Calculated properties

## MgHg2S3 (Imm2)
AMSET without the carriers' screening of phonons (r2SCAN's bands fitted to HSE06's, with spin-orbit coupling) results
p-type carrier mobility at 600 K computed with AMSET: 5 cm2/V·s
maximum p-type power factor at 600 K from AMSET: 9.7 μW/(cm K²)
Seebeck coefficient calculated with AMSET at 600 K and a hole concentration of 10¹⁹ cm⁻³: 451 μV/K
peak p-type ZT at 600 K with an assumed lattice thermal conductivity: 0.38
AMSET hole mobility along the second-best axis at 600 K: 4 cm2/V·s
1/τ_POP (holes, pure crystal, 600 K): 365.5 per ps

## ZnMg2S3 (Cc)
AMSET without the carriers' screening of phonons (r2SCAN's bands fitted to HSE06's, with spin-orbit coupling) results
p-type carrier mobility at 600 K computed with AMSET: 4 cm2/V·s
maximum p-type power factor at 600 K from AMSET: 10.3 μW/(cm K²)
Seebeck coefficient calculated with AMSET at 600 K and a hole concentration of 10¹⁹ cm⁻³: 529 μV/K
peak p-type ZT at 600 K with an assumed lattice thermal conductivity: 0.45
AMSET hole mobility along the second-best axis at 600 K: 3 cm2/V·s
1/τ_POP (holes, pure crystal, 600 K): 291.2 per ps